Calculations on Ti(0001) on top of AlSb(111)A, fit 2 with r2SCAN+rVV10 (remark: this method failed a lab check: work of separation) yield a work of separation W_sep of 2.78 J m⁻².
Calculations on monoclinic TaAm2LuO6 in P2_1/c, No. 14 with r2SCAN yield a size of the spin moment per americium atom with spin-orbit interaction included of 5.91 μB.
Calculations on a (11-20) slab of rhombohedral RhEuSr3O6 in R-3c, No. 167 (terminated by 2 Sr, with 2 O beneath, from the bulk band edges) with HSE06 yield a surface ionization potential of 3.77 eV.
Calculations on Ga2VBr8 in C2/m with r2SCAN+U+rVV10 yield a mean Bader charge on gallium atoms of 1.39 e, a mean Bader charge on vanadium atoms of 1.36 e and a mean Bader charge on bromine atoms of -0.52 e.
Calculations on CuAlSe2(103) grown on CuInS2(103), fit 4 with r2SCAN+rVV10 (remark: not checked against measurements) yield a valence-band offset (CuAlSe2 minus CuInS2) of 0.04 eV and a conduction-band offset (CuAlSe2 minus CuInS2) of 1.21 eV.
With PBEsol, we obtain for RuPtAl2 in P4/mmm a ΔE_f of -0.93 eV per atom.
Calculations on S_O (next to 2 La and 3 Y) in monoclinic LuY4LaO9 in Cm, No. 8 (1 in every 27 substituted) with PBEsol yield a calculated widest DOS gap near the Fermi level E_F of 3.521 eV and a calculated E_LUMO − E_HOMO of 3.521 eV.
Calculations on Ca2Ir4ZnP3 in P-4m2 with r2SCAN yield an unscreened intraband plasma energy of 3.31 eV, a smallest eigenvalue of the unscreened plasma frequency tensor of 2.79 eV, a lowest bulk plasmon energy of 19.52 eV, a solar absorptivity of the opaque material of 46 %, a visible light transmission (VLT) through a 10 nm film of 23 % and an energy width ΔE of the hyperbolic window of 0.00 eV.
Calculations on p-type transport in monoclinic TiCaGeO5 in C2/c, No. 15 with HSE06 + SOC yield a S at carrier concentration 1e+18 cm⁻³ and T = 600 K of 808 μV K⁻¹, a S at carrier concentration 1e+19 cm⁻³ and T = 600 K of 610 μV K⁻¹, a S at carrier concentration 1e+20 cm⁻³ and T = 600 K of 412 μV K⁻¹ and a S at carrier concentration 1e+21 cm⁻³ and T = 600 K of 215 μV K⁻¹.
Calculations on hexagonal Hf2N2Se in P6_3/mmc, No. 194 (+0.75% (0001) biaxial strain) with DSH yield a calculated E_g (direct) of 2.852 eV.
Calculations on HfSeS in P3m1 (at 600 K) with r2SCAN+rVV10 yield a cutoff frequency for 50% of the phonon heat transport of 42 cm⁻¹ and a cutoff frequency for 90% of the phonon heat transport of 105 cm⁻¹.
With r2SCAN, we obtain for tetragonal RuNbTa6 in I4/mmm, No. 139 an ε_1 at 633 nm of -2.3 and an imaginary part of the dielectric function at 633 nm of 23.